Computed values

## intermetallic Nb6AlBi (P4/mmm)
DFT-r2SCAN results
unit cell volume (24 atoms): 475.2 Å³

## trigonal RbSr$_2$GdSn$_{12}$O$_{16}$ (P3, #143)
DFT-r2SCAN results
unit cell volume (Z = 1): 600.0 Å³
volume per atom: 18.75 Å³

## anatase-type ZrO2 (I41/amd)
DFT (LDA) results
unit cell volume: 166.6 Å³
number of atoms in the cell: 12

## rhombohedral HfSeH$_2$ (R3m, #160)
DFT-HSE06 results
unit cell volume (hexagonal axes): 143.0 Å³
number of atoms in the cell: 12
volume per atom: 11.92 Å³

## trigonal ZrTiSnS$_6$ (zirconium titanium tin sulfide) (P3m1, #156)
HSE06+D3(BJ) results
unit cell volume: 182.7 Å³
number of atoms in the cell: 9

## tetragonal intermetallic Ta$_2$MoCo (P4/mmm, #123)
r2SCAN+rVV10 results
unit cell volume: 61.02 Å³
number of atoms in the cell: 4

## tetragonal HfVSi (hafnium vanadium silicide) (P4/nmm, #129)
DFT-r2SCAN results
unit cell volume (Z = 2): 95.04 Å³

## orthorhombic Al$_4$NP$_2$Sb (Ima2, #46)
PET-OMAD-S (machine-learned potential) results
unit cell volume: 614.8 Å³
number of formula units Z: 4

## monoclinic VNb$_2$TaO$_8$ (vanadium niobium tantalum oxide) (P2/m, #10)
MACE-MPA-0 (machine-learned potential) results
unit cell volume (Z = 1): 145.8 Å³

## rhombohedral Rb$_4$Hf$_3$O$_8$ (rubidium hafnium oxide) (R$\bar{3}$m, #166)
DFT-r2SCAN results
unit cell volume (hexagonal axes): 722.7 Å³
number of atoms in the cell: 45

## orthorhombic In$_2$GaAl$_3$Sb$_6$ (indium gallium aluminum antimonide) (C222, #21)
DFT-r2SCAN results
unit cell volume (Z = 2): 747.2 Å³

## tetragonal intermetallic ScCrGa$_2$ (P4/mmm, #123)
MACE-MPA-0 (machine-learned potential) results
remark: not the ground state
unit cell volume: 66.30 Å³
number of atoms in the cell: 4

## tetragonal YOs$_2$P$_2$ (yttrium osmium phosphide) (I4/mmm, #139)
DFT-r2SCAN results
unit cell volume (Z = 2): 158.1 Å³

## cubic SiTi (Fm$\bar{3}$m, #225)
DFT-PBEsol results
unit cell volume: 127.9 Å³
number of atoms in the cell: 8

## NbCu2Au15In2 (C2/m)
DFT-HSE06 results
unit cell volume: 694.0 Å³
number of formula units Z: 2

## zirconium tin carbide MAX phase
DFT-PBEsol results
unit cell volume (8 atoms): 140.9 Å³